Calculated properties

orthorhombic BiNbO₄ (space group Pbcn, No. 60); PET-OMat-S (machine-learned potential); volume of the unit cell (Z = 4): 352.7 Å³; volume per atom: 14.70 Å³
MoRu4Al3 (space group P4/mmm); HISS; unit cell volume: 106.5 Å³; number of atoms in the cell: 8